Calculated properties

rock-salt TaC (Fm-3m)
functional: SCAN
cell volume V (Z = 4): 87.89 Å³